Simulation summary

| crystal | symmetry | system | method | ⟨δ⟩ relative to EuF3 [mm/s] |
|---|---|---|---|---|
| Eu3Rh8B6 | Fmmm | 151Eu Mössbauer spectrum | r2SCAN | -6.0 |